DFT results

With HSE12, we obtain for hexagonal NiAu2Sn2 in No. 187 an average volume per atom of 18.9 Å^3/atom.

With r2SCAN, we obtain for monoclinic Sr3Pd4Si2 in No. 12 a lightness in the CIE L*a*b* color space of 75, a CIELAB a* of 1, a b* of 7 and a C* value in CIELAB color space of 7.

Calculations on F-43m AlAs(110) on I-42d CuAlSe2(110) with r2SCAN+rVV10 with HSE06 band edges yield a hole barrier from the film into the substrate of 0.26 eV and an electron barrier from the substrate into the film of -0.07 eV.

Calculations on tetragonal Y2Rh5Zn2In in No. 127 with r2SCAN yield a R at λ = 450 nm of 46 %, a R at λ = 550 nm of 53 %, a R at λ = 633 nm of 59 % and a R at λ = 650 nm of 60 %.

Calculations on monoclinic Cd3Hg3Se2Te4 in No. 8 (+2.4% uniaxial strain along [010]) with Stillinger-Weber (force field) yield a lowest zone-centre optic mode frequency (negative when imaginary) of 40.95 cm-1.

With r2SCAN, we obtain for orthorhombic Rh3In2Sb in No. 63 an electric field gradient V_zz at In of -6.35 ×10²¹ V/m², an In-site field-gradient asymmetry parameter of 0.35, an absolute value of eQV_zz/h at the indium nucleus of 119 MHz, a frequency of the uppermost In NQR line of 19.6 MHz, an electric field gradient V_zz at Sb of -7.97 ×10²¹ V/m² and a Sb-site field-gradient asymmetry parameter of 0.28.

With r2SCAN, we obtain for cubic CuCo4InSe8 in No. 216 a Cu-projected mean phonon frequency of 115 cm-1, a Co-projected mean phonon frequency of 240 cm-1, an In-projected mean phonon frequency of 138 cm-1 and a Se-projected mean phonon frequency of 178 cm-1.

With r2SCAN, we obtain for the (11-20) surface plane of rhombohedral HfTi2Nb4Mo in No. 160 an E_vac − E_F of 4.48 eV.

Calculations on tetragonal Mn3In4Cl10 in No. 139 with r2SCAN+U+rVV10 yield a m_e* of 0.61 m_e.

With PBEsol, we obtain for trigonal In6NP4As in No. 156 a lowest zone-centre optic mode frequency (negative when imaginary) of 30.51 cm-1.

Calculations on Ni6SbSe2 in I4mm with r2SCAN yield a fractional change in magnetic moment per fractional change in volume of 2.95 and a bulk modulus of elasticity of 132 GPa.

With vdW-DF3-opt1, we obtain for hexagonal MgCuP in No. 189 an average volume per atom of 14.5 Å^3/atom.